Calculated properties

At the GGA-PBE level, ordered Ta0.5Nb0.5N (P-6m2) shows a unit cell volume (4 atoms) of 42.89 Å³.

According to r²SCAN, Heusler CuAuZn2 (Fm-3m) has a unit cell volume (Z = 4) of 226.2 Å³.

According to GGA-PBE, Sb4SeS5 (P21/m) has a cell volume V of 538.3 Å³, a number of atoms in the cell of 20 and a volume per atom of 26.91 Å³.

At the r²SCAN level, In3S4 (Cm) shows a volume of the unit cell (Z = 4) of 674.2 Å³.

According to MACE-MPA-0 (machine-learned potential), InGa2As3 (Imm2) has a conventional cell volume (12 atoms) of 308.1 Å³ and a volume per atom of 25.67 Å³.

According to HSE, WGe2 (P6222) has a unit cell volume (9 atoms) of 134.4 Å³.

According to MACE-MPA-0 (machine-learned potential), Hf2TiSiO8 (Cmm2) has a conventional cell volume (Z = 2) of 261.5 Å³ and a volume per atom of 10.90 Å³.

According to r²SCAN, Rb2In4O7 (P-31m) has a volume of the unit cell of 203.6 Å³ and a number of atoms in the cell of 13.

At the TM level, TaNi6Sb (P4/mmm) shows a cell volume V (8 atoms) of 97.64 Å³.

At the GGA-PBEsol level, CaAl2La (Fm-3m) shows a unit cell volume of 408.3 Å³ and a number of formula units Z of 4.

At the PET-OMAD-S (machine-learned potential) level, GeHfCSn (R3m) shows a volume of the conventional unit cell (hexagonal axes, 24 atoms) of 469.3 Å³ and a volume per atom of 19.55 Å³.

According to r²SCAN, PtAg5 (P-3m1) has a unit cell volume of 100.6 Å³ and a number of atoms in the cell of 6.

According to PET-OMat-S (machine-learned potential), InBNAs (R3m) has a volume of the conventional unit cell (hexagonal axes, 12 atoms) of 165.4 Å³.

According to PET-OMAD-S+D3(BJ) (machine-learned potential), SnSSe (P2_1/m) has a unit cell volume of 268.8 Å³, a number of formula units Z of 4 and a volume per atom of 22.40 Å³.

According to mBEEF, MgBeSi2As4 (I-4) has a volume of the unit cell of 336.4 Å³ and a number of atoms in the cell of 16.

According to PET-OMat-S (machine-learned potential), BaSrHf2O6 (P4/mmm) has a volume of the unit cell of 145.0 Å³ and a number of formula units Z of 1.